Mn3N2 (#139) by DFT-HSE06 (remark: other calculations of this phase find no net moment) → net magnetic moment 9.56 μB per formula unit
Sr4Co5As5 (Cmcm) by DFT-PBE (remark: another spin order may be lower) → magnetic moment 1.60 μB/formula unit
PdGdH4 (#63) by DFT-r2SCAN → magnetic moment 0.00 μB/formula unit
AgYTe2 (#156) by DFT-HSE06 → total magnetic moment 0.00 μB/formula unit
Rh3Er2Si (#166) by DFT-r2SCAN (remark: 4f moments left out) → net moment per formula unit 0.00 μB
RhPd2Al2Bi (P4/nmm) by DFT-PBEsol → magnetic moment per formula unit 0.00 μB
InZr4Sc (#65) by DFT-r2SCAN → total spin moment 0.82 μB/formula unit
HgCr2Se4 (Fd-3m) by DFT-PBE → net magnetic moment 6.00 μB per formula unit
AgPd2Sc3Gd3 (#189) by DFT-PBE → magnetic moment 22.8 μB per formula unit
delafossite TaCuN2 by r²SCAN+rVV10 → total magnetic moment 0.00 μB/formula unit
Ru2TaMg (#225) by DFT-r2SCAN → net moment 0.00 μB/formula unit
TmB2C2 (#127) by DFT-r2SCAN (remark: 4f moments left out) → magnetic moment 0.00 μB/formula unit
GaZnHf (#74) by DFT-r2SCAN → net magnetic moment 0.00 μB per formula unit
SiSe2 (#43) by HSE06+D3 → net magnetisation per formula unit 0.00 Bohr magnetons
BeGeS3 (P21) by DFT-r2SCAN → total spin moment 0.00 μB per formula unit
MnCuTeO6 (#7) by r²SCAN+U → total spin moment 2.00 μB/formula unit
WLa3Si6O18 (#143) by DFT-r2SCAN (remark: the magnetic order is undecided) → magnetic moment 3.00 μB/formula unit
AlMn9Nb3Sc2 (#5) by DFT-r2SCAN → magnetic moment 0.00 μB/formula unit
Mn4CaC3 (#123) by DFT-PBEsol → total magnetic moment 0.00 μB per formula unit
V3Hf3C5N (#123) by DFT-r2SCAN (remark: doubtful; another spin order may be lower) → total magnetic moment 2.25 μB per formula unit
In2LiPS2 (#115) by r²SCAN+rVV10 → total spin moment 0.00 μB per formula unit
Re4La2BaO12 (#6) by DFT-HSE06 → magnetic moment per formula unit 0.00 μB
Zr4NiS8 (#216) by DFT-r2SCAN (remark: the magnetic order is undecided) → magnetic moment 0.19 μB/formula unit
Ga2CdSiP4 (#111) by DFT-r2SCAN → net moment 0.00 μB/formula unit
Sc5SbSe4 (#166) by DFT-r2SCAN → net moment per formula unit 0.00 μB
Al2NiAg2Ru3 (#123) by DFT-r2SCAN (remark: another spin order may be lower) → magnetic moment per formula unit 4.45 μB
Mo3Mn2O9F4 (#1) by r²SCAN+U → magnetic moment 0.00 μB/formula unit
OsBaSi (#129) by DFT-PBEsol → magnetic moment 0.00 μB/formula unit
LiNi3C (Pm-3m) by PBEsol+SOC → net magnetic moment 0.51 μB per formula unit
CuZnCa4O6 (#12) by AM05 (remark: another spin order may be lower) → total spin moment 1.00 μB per formula unit
Ti4Cu3NaO12 (#65) by DFT-r2SCAN → net magnetic moment 0.00 μB per formula unit
Cu2NiCo (#187) by DFT-r2SCAN → total magnetic moment 2.09 μB/formula unit